crystal  space group  method  result
Co3Al2  R-3m  MACE-MPA-0 (machine-learned potential)  unit cell volume (hexagonal axes) 381.4 Å³; number of formula units Z 6
ordered CdS0.25Se0.75  P-4m2, #115  Stillinger-Weber (force field)  cell volume V (8 atoms) 215.6 Å³; volume per atom 26.95 Å³
In3BAs3Sb  Pmm2  PET-MAD-S 1.6 (machine-learned potential)  unit cell volume (Z = 1) 202.0 Å³
Ti3Mo3Al2C4  P3m1, #156  MACE-MPA-0 (machine-learned potential)  unit cell volume 148.0 Å³; number of formula units Z 1